DFT results

- K3VCl6 (No. 14): r2SCAN+U+rVV10 effective density of states for holes at T = 300 K 6.4e+20 cm^-3, valence-band separation Ev1 − Ev2 within the VBM spin channel 0.00 eV, energy offset to the valence-band maximum of the other spin channel 0.96 eV
- CsNiIrBr6 (No. 149): r2SCAN+U+rVV10 effective density of states for holes at T = 300 K 7.3e+20 cm^-3, valence-band separation Ev1 − Ev2 within the VBM spin channel 0.01 eV, energy offset to the valence-band maximum of the other spin channel 0.01 eV
- K2NiRhF6 (No. 139): r2SCAN+U effective density of states for holes at T = 300 K 2.8e+20 cm^-3, valence-band separation Ev1 − Ev2 within the VBM spin channel 0.47 eV, energy offset to the valence-band maximum of the other spin channel 0.28 eV
- SmCoB5O10 (No. 14): r2SCAN+U effective density of states for holes at T = 300 K 7.8e+20 cm^-3, valence-band separation Ev1 − Ev2 within the VBM spin channel 0.00 eV, energy offset to the valence-band maximum of the other spin channel 0.21 eV
- Sr3MgCoO6 (No. 15): r2SCAN+U effective density of states for holes at T = 300 K 1.7e+20 cm^-3, valence-band separation Ev1 − Ev2 within the VBM spin channel 0.00 eV, energy offset to the valence-band maximum of the other spin channel 0.13 eV
- CsNa2TiBr6 (No. 1): r2SCAN+U+rVV10 effective density of states for holes at T = 300 K 3.7e+20 cm^-3, valence-band separation Ev1 − Ev2 within the VBM spin channel 0.85 eV, energy offset to the valence-band maximum of the other spin channel 0.94 eV
- Mn13Cr3O32 (No. 12): r2SCAN+U effective density of states for holes at T = 300 K 2.1e+20 cm^-3, valence-band separation Ev1 − Ev2 within the VBM spin channel 0.03 eV, energy offset to the valence-band maximum of the other spin channel 0.76 eV
- K3La3US8 (R-3m): r2SCAN+rVV10 effective density of states for holes at T = 300 K 9.9e+19 cm^-3, valence-band separation Ev1 − Ev2 within the VBM spin channel 0.31 eV, energy offset to the valence-band maximum of the other spin channel 1.77 eV
- NaNiPdO4 (Imma): r2SCAN+U effective density of states for holes at T = 300 K 1.7e+20 cm^-3, valence-band separation Ev1 − Ev2 within the VBM spin channel 0.00 eV, energy offset to the valence-band maximum of the other spin channel 0.52 eV
- SrEuTcH6 (No. 216): r²SCAN effective density of states for holes at T = 300 K 1.6e+21 cm^-3, valence-band separation Ev1 − Ev2 within the VBM spin channel 0.00 eV, energy offset to the valence-band maximum of the other spin channel 0.61 eV
- K2Cr2US6 (No. 12): r²SCAN effective density of states for holes at T = 300 K 4.5e+20 cm^-3, valence-band separation Ev1 − Ev2 within the VBM spin channel 0.00 eV, energy offset to the valence-band maximum of the other spin channel 1.34 eV
- NaLiVBr6 (No. 5): r2SCAN+U+rVV10 effective density of states for holes at T = 300 K 3.4e+19 cm^-3, valence-band separation Ev1 − Ev2 within the VBM spin channel 0.21 eV, energy offset to the valence-band maximum of the other spin channel 0.29 eV